Within Meep, on r2SCAN, tetragonal Mn6Fe7 (I4/mmm, No. 139) is found to have a WGP ER (λ = 193 nm) of 10.6 dB and a WGP transmission T (λ = 193 nm) of 24 %.

Within DSH, CuPt-ordered In0.5Al0.5P (R3m, No. 160) (ε_biax = -2% in the (0001) plane) is found to have a calculated lowest direct bandgap of 2.451 eV. In the lab, In0.5Al0.5P (alloy, F-43m) shows a smallest direct gap of 2.61 eV (film, 6e+17 carriers per cm³, p-type cladding layer in laser structure, photoreflectance).

Within r2SCAN, hexagonal YMg3Pd2 (P6/mmm, No. 191) is found to have an average volume per atom of 20.0 Å3/atom.

monoclinic Ba2Cd(BO3)2 (C2/m, No. 12) was studied in r2SCAN, where its average self-force constant of Ba equals 107 N/m, its average self-force constant of Cd equals 141 N/m, its average self-force constant of B equals 582 N/m and its average self-force constant of O equals 273 N/m.